Simulation summary

1. Si: the Si(001) surface with 1 As, 2 P and 2 H added, structure 1d0265: PBEsol energy relative to the initial configuration -1.86 eV